First-principles data

Compound & Symmetry & Functional & Result \\
\hline
Co3 Cs2 F12 Pb1 & P-1, triclinic & r2SCAN+U & calculated least direct gap 0.55 eV; calculated band gap with spin-orbit coupling 0.53 eV \\
As1 O1 Sb1 Sr4 & I4mm, tetragonal & GW (G0W0 from r2SCAN) & calculated least direct gap 2.32 eV; quasiparticle weight at valence top 0.77; quasiparticle weight at conduction bottom 0.79; calculated band gap with spin-orbit coupling 2.12 eV; calculated least direct gap with spin-orbit coupling 2.18 eV \\
RbCaBr3 (rubidium calcium bromide) & Pnma, orthorhombic & HSE06 & calculated least direct gap 5.96 eV; calculated band gap with spin-orbit coupling 5.79 eV; calculated least direct gap with spin-orbit coupling 5.79 eV \\
F2 Sr2 Te2 Zn1 & P-4m2, tetragonal & HSE06 & calculated least direct gap 2.70 eV; calculated band gap with spin-orbit coupling 2.43 eV; calculated least direct gap with spin-orbit coupling 2.43 eV \\
Rb2RhF8 & C2/m & HSE06 & calculated least direct gap 2.12 eV \\
Br6 Li1 Rb2 Ti1 & C2/m, monoclinic & HSE06 & calculated least direct gap 2.40 eV \\
Ag6Si2O7 (silver pyrosilicate) & P2/c, monoclinic & HSE06 & calculated least direct gap 1.76 eV \\
O4 Se1 Te1 & Cc, monoclinic & HSE06 & calculated least direct gap 4.32 eV \\